We ran GGA-PBEsol on a HfIrCoIn(110) slab (F-43m) (9.0 Å film) and found that its DOS within ~0.2 eV of EF is 0.582 states/eV per atom and its largest on-site spin moment is 0.574 μ_B.